With SevenNet-l3i5 (machine-learned potential), we obtain for TlInZnSiTe₄ (No. 23) a unit cell volume of 516.5 Å³ and a number of formula units Z of 2.

Calculations on Al₄B₂N₄AsP (No. 8) with DFT-r2SCAN yield a unit cell volume (24 atoms) of 273.5 Å³ and a volume per atom of 11.40 Å³.

With DFT-PBEsol, we obtain for LiAgCl₂ (No. 123) a unit cell volume (4 atoms) of 70.83 Å³.

Calculations on B2 AgSc (No. 221) with MACE-MPA-0 (machine-learned potential) yield a unit cell volume of 40.89 Å³ and a number of atoms in the cell of 2.

Calculations on Ac₂Sn₂O₇ (No. 227) with DFT-r2SCAN yield a unit cell volume of 1305 Å³ and a number of atoms in the cell of 88.

With optB88-vdW, we obtain for LiGaSeS (No. 24) a unit cell volume of 352.6 Å³ and a number of formula units Z of 4.

With PET-MAD-S 1.6+D3(BJ) (machine-learned potential), we obtain for AlGa₃Sb₄ (No. 215) a unit cell volume of 228.8 Å³ and a number of atoms in the cell of 8.

Calculations on KBaBi (No. 216) with SOGGA yield a unit cell volume of 560.4 Å³ and a number of atoms in the cell of 12.

Calculations on infinite-layer NdNiO₂ with DFT-r2SCAN (remark: doubtful) yield a unit cell volume (4 atoms) of 49.95 Å³.

With LAK, we obtain for NaInO₂ (No. 166) a unit cell volume (hexagonal axes) of 187.3 Å³ and a number of atoms in the cell of 12.

Calculations on YScSe₂O₆F₂ (No. 6) with DFT-r2SCAN yield a unit cell volume of 186.4 Å³ and a number of formula units Z of 1.

Calculations on Sr2PdPtAs2 (Pc) with DFT-r2SCAN yield a unit cell volume of 279.4 Å³ and a number of formula units Z of 2.

Calculations on MgZn3O4 (Cm) with DFT-HSE06 yield a unit cell volume of 190.4 Å³ and a number of formula units Z of 2.

Calculations on ottemannite Sn₂S₃ with rVV10 yield a unit cell volume of 490.5 Å³ and a number of atoms in the cell of 20.

With PET-OMAD-S (machine-learned potential), we obtain for half-Heusler MgAgAs a unit cell volume of 238.2 Å³ and a number of atoms in the cell of 12.

Calculations on LiLuSn₂N₄ (No. 10) with DFT-r2SCAN yield a unit cell volume of 95.68 Å³ and a number of formula units Z of 1.